DFT results

According to r²SCAN, orthorhombic BeHgCdTe3 in Imm2, #44 has a cell volume V of 368.8 Å³ and a number of formula units Z of 2.
According to WC, hexagonal K2CdZnAs2 in P-6m2, #187 has a cell volume V of 166.2 Å³ and a number of formula units Z of 1.
According to GGA-PBEsol, CaIn2Ge2 in P-3m1 has a cell volume V (5 atoms) of 122.1 Å³.
According to r2SCAN+rVV10, tetragonal WNi2Al in P4/mmm, #123 has a cell volume V of 49.00 Å³ and a number of atoms in the cell of 4.
At the r²SCAN level, tetragonal La2NiRh4Ge3 in P-4m2, #115 shows a cell volume V of 181.8 Å³, a number of formula units Z of 1 and a volume per atom of 18.18 Å³.
According to GGA-PBEsol, tetragonal Ge2SeS in P4/mmm, #123 has a cell volume V of 81.19 Å³, a number of atoms in the cell of 4 and a volume per atom of 20.30 Å³.
According to r2SCAN+U, TmMoO4 in C2/c has a cell volume V of 281.8 Å³, a number of atoms in the cell of 24 and a volume per atom of 11.74 Å³.
According to r²SCAN, orthorhombic BaIrB in Cmce, #64 has a cell volume V of 525.6 Å³ and a number of formula units Z of 8.